First-principles data

| formula | space group | method | result |
|---|---|---|---|
| Ca$_{3}$Ni$_{4}$Cu$_{2}$ intermetallic | C2/m, No. 12 | r2SCAN | Im ε$_{inter}$ at ħω = 3 eV 10; Im ε$_{inter}$ at ħω = 5 eV 4.3 |
| silver tin selenide Ag$_{4}$Sn$_{2}$Se$_{5}$ | R-3m, No. 166 | r²SCAN+rVV10 | Im ε$_{inter}$ at ħω = 0.5 eV 32; Im ε$_{inter}$ at ħω = 0.75 eV 22; Im ε$_{inter}$ at ħω = 1 eV 10; Im ε$_{inter}$ at ħω = 1.25 eV 5.7; Im ε$_{inter}$ at ħω = 1.5 eV 5.3; Im ε$_{inter}$ at ħω = 2 eV 9.0 |
| scandium nickel phosphide ScNi$_{5}$P$_{2}$ | Immm, No. 71 | r2SCAN | Im ε$_{inter}$ at ħω = 3 eV 12; Im ε$_{inter}$ at ħω = 5 eV 6.3 |
| Ca$_{3}$Mg$_{2}$Zn$_{9}$ intermetallic | Immm, No. 71 | r2SCAN | Im ε$_{inter}$ at ħω = 0.5 eV 78; Im ε$_{inter}$ at ħω = 0.75 eV 61; Im ε$_{inter}$ at ħω = 1 eV 45; Im ε$_{inter}$ at ħω = 1.25 eV 35; Im ε$_{inter}$ at ħω = 1.5 eV 37; Im ε$_{inter}$ at ħω = 2 eV 20 |
| Sc$_{2}$RuAl intermetallic | P4/mmm, No. 123 | r2SCAN | Im ε$_{inter}$ at ħω = 0.5 eV 17; Im ε$_{inter}$ at ħω = 0.75 eV 17; Im ε$_{inter}$ at ħω = 1 eV 17; Im ε$_{inter}$ at ħω = 1.25 eV 18; Im ε$_{inter}$ at ħω = 1.5 eV 16; Im ε$_{inter}$ at ħω = 2 eV 25 |
| MnRhCuSn intermetallic | F-43m, No. 216 | r2SCAN | Im ε$_{inter}$ at ħω = 3 eV 9.9; Im ε$_{inter}$ at ħω = 5 eV 8.1 |
| Sc$_{4}$ZrIr$_{5}$ intermetallic | P4/mmm, No. 123 | r2SCAN | Im ε$_{inter}$ at ħω = 0.5 eV 45; Im ε$_{inter}$ at ħω = 0.75 eV 49; Im ε$_{inter}$ at ħω = 1 eV 47; Im ε$_{inter}$ at ħω = 1.25 eV 36; Im ε$_{inter}$ at ħω = 1.5 eV 29; Im ε$_{inter}$ at ħω = 2 eV 14 |
| CuAl intermetallic | Pm-3m, No. 221 | r2SCAN | Im ε$_{inter}$ at ħω = 0.5 eV 32; Im ε$_{inter}$ at ħω = 0.75 eV 46; Im ε$_{inter}$ at ħω = 1 eV 61; Im ε$_{inter}$ at ħω = 1.25 eV 51; Im ε$_{inter}$ at ħω = 1.5 eV 51; Im ε$_{inter}$ at ħω = 2 eV 37 |
| Sr$_{2}$Ag$_{12}$Ga$_{5}$ intermetallic | R-3m, No. 166 | r2SCAN | Im ε$_{inter}$ at ħω = 3 eV 6.5; Im ε$_{inter}$ at ħω = 5 eV 4.3 |
| CoNiCuSi | F-43m | r2SCAN | Im ε$_{inter}$ at ħω = 0.5 eV 32; Im ε$_{inter}$ at ħω = 0.75 eV 23; Im ε$_{inter}$ at ħω = 1 eV 28; Im ε$_{inter}$ at ħω = 1.25 eV 32; Im ε$_{inter}$ at ħω = 1.5 eV 28; Im ε$_{inter}$ at ħω = 2 eV 14 |
| Pd$_{3}$PtBi$_{2}$ intermetallic | Immm, No. 71 | r2SCAN | Im ε$_{inter}$ at ħω = 0.5 eV 47; Im ε$_{inter}$ at ħω = 0.75 eV 50; Im ε$_{inter}$ at ħω = 1 eV 53; Im ε$_{inter}$ at ħω = 1.25 eV 52; Im ε$_{inter}$ at ħω = 1.5 eV 37; Im ε$_{inter}$ at ħω = 2 eV 27 |
| lanthanum nickel boride LaNi$_{4}$B | P6/mmm, No. 191 | r2SCAN | Im ε$_{inter}$ at ħω = 3 eV 15; Im ε$_{inter}$ at ħω = 5 eV 8.0 |
| La$_{5}$MgCo$_{2}$ intermetallic | Immm, No. 71 | r2SCAN | Im ε$_{inter}$ at ħω = 3 eV 12; Im ε$_{inter}$ at ħω = 5 eV 4.8 |
| magnesium palladium arsenide MgPd$_{2}$As | Pnma, No. 62 | r2SCAN | Im ε$_{inter}$ at ħω = 3 eV 12; Im ε$_{inter}$ at ħω = 5 eV 6.8 |
| PtCuZn$_{2}$ intermetallic | Pmmn, No. 59 | r2SCAN | Im ε$_{inter}$ at ħω = 0.5 eV 59; Im ε$_{inter}$ at ħω = 0.75 eV 50; Im ε$_{inter}$ at ħω = 1 eV 31; Im ε$_{inter}$ at ħω = 1.25 eV 25; Im ε$_{inter}$ at ħω = 1.5 eV 14; Im ε$_{inter}$ at ħω = 2 eV 7.9 |
| europium copper phosphide EuCuP | P6$_{3}$/mmc, No. 194 | r2SCAN | Im ε$_{inter}$ at ħω = 3 eV 11; Im ε$_{inter}$ at ħω = 5 eV 8.4 |
| AgAu5Al2 | Immm | r2SCAN | Im ε$_{inter}$ at ħω = 0.5 eV 63; Im ε$_{inter}$ at ħω = 0.75 eV 50; Im ε$_{inter}$ at ħω = 1 eV 34; Im ε$_{inter}$ at ħω = 1.25 eV 25; Im ε$_{inter}$ at ħω = 1.5 eV 20; Im ε$_{inter}$ at ħω = 2 eV 13 |
| Mg2Ag8In | Imm2 | r2SCAN | Im ε$_{inter}$ at ħω = 0.5 eV 99; Im ε$_{inter}$ at ħω = 0.75 eV 42; Im ε$_{inter}$ at ħω = 1 eV 41; Im ε$_{inter}$ at ħω = 1.25 eV 25; Im ε$_{inter}$ at ħω = 1.5 eV 14; Im ε$_{inter}$ at ħω = 2 eV 5.3 |
| BaMg$_{3}$Ga$_{2}$ intermetallic | Immm, No. 71 | r2SCAN | Im ε$_{inter}$ at ħω = 3 eV 15; Im ε$_{inter}$ at ħω = 5 eV 2.8 |
| Zr$_{3}$Cu$_{2}$Zn$_{3}$ intermetallic | P-62m, No. 189 | r2SCAN | Im ε$_{inter}$ at ħω = 0.5 eV 52; Im ε$_{inter}$ at ħω = 0.75 eV 27; Im ε$_{inter}$ at ħω = 1 eV 24; Im ε$_{inter}$ at ħω = 1.25 eV 35; Im ε$_{inter}$ at ħω = 1.5 eV 39; Im ε$_{inter}$ at ħω = 2 eV 19 |
| Ag$_{6}$ZnAl intermetallic | P4/mmm, No. 123 | r2SCAN | Im ε$_{inter}$ at ħω = 0.5 eV 97; Im ε$_{inter}$ at ħω = 0.75 eV 28; Im ε$_{inter}$ at ħω = 1 eV 11; Im ε$_{inter}$ at ħω = 1.25 eV 6.1; Im ε$_{inter}$ at ħω = 1.5 eV 4.0; Im ε$_{inter}$ at ħω = 2 eV 7.9 |
| lanthanum magnesium germanide LaMg$_{2}$Ge$_{2}$ | I4/mmm, No. 139 | r2SCAN | Im ε$_{inter}$ at ħω = 3 eV 14; Im ε$_{inter}$ at ħω = 5 eV 8.8 |
| Y$_{6}$Si$_{2}$AsTe$_{3}$ | C2/m, No. 12 | r²SCAN+rVV10 | Im ε$_{inter}$ at ħω = 0.5 eV 0.36; Im ε$_{inter}$ at ħω = 0.75 eV 0.45; Im ε$_{inter}$ at ħω = 1 eV 1.6; Im ε$_{inter}$ at ħω = 1.25 eV 6.9; Im ε$_{inter}$ at ħω = 1.5 eV 11; Im ε$_{inter}$ at ħω = 2 eV 9.7 |
| calcium iridium aluminum silicide Ca$_{2}$Ir$_{4}$AlSi$_{3}$ | P-4m2, No. 115 | r2SCAN | Im ε$_{inter}$ at ħω = 0.5 eV 66; Im ε$_{inter}$ at ħω = 0.75 eV 43; Im ε$_{inter}$ at ħω = 1 eV 35; Im ε$_{inter}$ at ħω = 1.25 eV 29; Im ε$_{inter}$ at ħω = 1.5 eV 22; Im ε$_{inter}$ at ħω = 2 eV 15 |